First-principles data

Ba2 O6 Sr1 U1 (space group R-3) was studied in r2SCAN, where its atomic volume equals 17.4 Å³ per atom.